DFT results

| compound | space group | functional | cell volume [Å³] | number of formula units Z |
|---|---|---|---|---|
| AgPd$_3$Ta$_6$ | No. 38 | hybrid DFT (HSE06) | 338.0 | 2 |